Calculated properties

We ran PET-OMAD-S (machine-learned potential) on Al2 Cd1 Se2 Te2 (space group P1) and found that its cell volume V is 396.3 Å³ and its number of atoms in the cell is 14.

We ran r²SCAN+D3 on marcasite-type ruthenium diphosphide and found that its unit-cell volume is 86.28 Å³ and its number of formula units Z is 2.

When SrGeCl4 (space group P4/nmm) is calculated with rev-vdW-DF2, the cell volume (12 atoms) is 301.5 Å³ and the volume per atom is 25.12 Å³.

We ran GGA-PBEsol on Ag2 Be1 O4 Pb1 (space group I-4) and found that its unit cell volume is 213.0 Å³ and its number of atoms in the cell is 16.

When Ir1 Ti8 V2 (space group C2/m) is calculated with r²SCAN, the unit cell volume (Z = 2) is 357.1 Å³ and the volume per atom is 16.23 Å³.

We ran HSE on Mg2LaAg (space group F-43m) and found that its cell volume is 395.8 Å³ and its number of atoms in the cell is 16.

When Ge3 S3 Se1 Te2 (space group P31m) is calculated with r²SCAN+D3(BJ), the unit cell volume is 208.9 Å³, the number of formula units Z is 1 and the volume per atom is 23.21 Å³.

When SiGe7 (space group Pmm2) is calculated with Tersoff (force field), the cell volume is 178.2 Å³, the number of formula units Z is 1 and the volume per atom is 22.28 Å³.